First-principles data

Task: estimate the r2SCAN+rVV10 result for PuIBrF in R3m.
Answer: electron density of states mass 13 m_e, effective density of conduction states at 300 K 1.1e+21 per cm³, distance to the next conduction band of its spin 0.01 eV, distance to the conduction bottom of the other spin 1.53 eV, hole mass 10 m_e and hole density of states mass 5.6 m_e

Q: What does r2SCAN+U give for CsNiGaF6 in Imma?
A: The electron density of states mass is 0.91 m_e, the effective density of conduction states at 300 K is 2.2e+19 per cm³, the distance to the next conduction band of its spin is 0.12 eV, the hole mass is 5.1 m_e, the hole density of states mass is 11 m_e and the effective density of valence states at 300 K is 9.4e+20 per cm³.

Q: What does r2SCAN+rVV10 give for C15H11BrF3NO2S in P21?
A: The electron density of states mass is 4.6 m_e, the effective density of conduction states at 300 K is 2.5e+20 per cm³, the distance to the next conduction band is 0.00 eV, the hole density of states mass is 20 m_e, the effective density of valence states at 300 K is 2.3e+21 per cm³ and the distance to the next valence band is 0.00 eV.

Q: What does r2SCAN+rVV10 give for silver selenogallate (AgGaSe2) in P-4m2?
A: The electron density of states mass is 0.081 m_e, the effective density of conduction states at 300 K is 5.8e+17 per cm³, the distance to the next conduction band is 2.05 eV, the hole mass is 0.71 m_e, the hole density of states mass is 1.7 m_e and the effective density of valence states at 300 K is 5.7e+19 per cm³.

Task: estimate the DFT (r2SCAN) result for K3SeBrF6 in P4/mbm.
Answer: electron density of states mass 4.6 m_e, effective density of conduction states at 300 K 2.5e+20 per cm³, distance to the next conduction band 0.00 eV, hole mass 13 m_e, hole density of states mass 9.6 m_e and effective density of valence states at 300 K 7.4e+20 per cm³

Q: What does DFT (r2SCAN) give for Na3CoH6 in Pnma?
A: The electron density of states mass is 1.5 m_e, the effective density of conduction states at 300 K is 4.4e+19 per cm³, the distance to the next conduction band is 0.00 eV and the distance to the next valence band is 0.00 eV.

Task: estimate the DFT (r2SCAN) result for ScAuGe in F-43m.
Answer: electron density of states mass 1.9 m_e, effective density of conduction states at 300 K 6.7e+19 per cm³, distance to the next conduction band 1.14 eV, hole mass 0.45 m_e, hole density of states mass 1.6 m_e and effective density of valence states at 300 K 5e+19 per cm³

Q: What does DFT (r2SCAN) give for YP3O9 in P21/m?
A: The electron density of states mass is 0.56 m_e, the effective density of conduction states at 300 K is 1e+19 per cm³, the distance to the next conduction band is 0.59 eV, the hole mass is 11 m_e, the hole density of states mass is 11 m_e and the effective density of valence states at 300 K is 9.4e+20 per cm³.

Q: What does DFT (r2SCAN) give for La2MoO6 in I-42m?
A: The electron density of states mass is 9.2 m_e, the effective density of conduction states at 300 K is 7e+20 per cm³, the distance to the next conduction band is 0.01 eV, the hole mass is 2.6 m_e, the hole density of states mass is 9.4 m_e and the effective density of valence states at 300 K is 7.2e+20 per cm³.

Task: estimate the DFT (r2SCAN) result for Rb2ZrTe3O12 in R-3m.
Answer: electron density of states mass 0.48 m_e, effective density of conduction states at 300 K 8.5e+18 per cm³, distance to the next conduction band 2.85 eV, hole mass 2.9 m_e, hole density of states mass 8.2 m_e and effective density of valence states at 300 K 5.9e+20 per cm³

Task: estimate the r2SCAN+U result for Mg14NiVO16 in Pmmm.
Answer: electron density of states mass 16 m_e, effective density of conduction states at 300 K 1.6e+21 per cm³, distance to the next conduction band of its spin 0.03 eV, hole mass 46 m_e, hole density of states mass 20 m_e and effective density of valence states at 300 K 2.3e+21 per cm³

Q: What does r2SCAN+rVV10 give for Cs4AcO4 in C2/m?
A: The electron density of states mass is 6.2 m_e, the effective density of conduction states at 300 K is 3.9e+20 per cm³, the distance to the next conduction band of its spin is 1.99 eV, the hole mass is 4.8 m_e, the hole density of states mass is 6.0 m_e and the effective density of valence states at 300 K is 3.7e+20 per cm³.

Task: estimate the r2SCAN+rVV10 result for C3H9Cl4SSb in C2/c.
Answer: electron density of states mass 3.7 m_e, effective density of conduction states at 300 K 1.8e+20 per cm³, distance to the next conduction band 0.00 eV, hole mass 1.7 m_e, hole density of states mass 3.4 m_e and effective density of valence states at 300 K 1.6e+20 per cm³

Task: estimate the DFT (r2SCAN) result for TlHSeO3 in P-1.
Answer: electron density of states mass 1.1 m_e, effective density of conduction states at 300 K 2.9e+19 per cm³, distance to the next conduction band 0.53 eV, hole mass 1.8 m_e, hole density of states mass 2.5 m_e and effective density of valence states at 300 K 9.8e+19 per cm³

Q: What does r2SCAN+rVV10 give for C7H5FO3 in P21/c?
A: The electron density of states mass is 2.8 m_e, the effective density of conduction states at 300 K is 1.2e+20 per cm³, the distance to the next conduction band is 0.00 eV, the hole mass is 7.7 m_e, the hole density of states mass is 7.3 m_e and the effective density of valence states at 300 K is 5e+20 per cm³.

Q: What does r2SCAN+rVV10 give for C6H4N2Se in P21/c?
A: The electron density of states mass is 4.0 m_e, the effective density of conduction states at 300 K is 2e+20 per cm³, the distance to the next conduction band is 0.00 eV, the hole mass is 7.0 m_e, the hole density of states mass is 9.1 m_e and the effective density of valence states at 300 K is 6.9e+20 per cm³.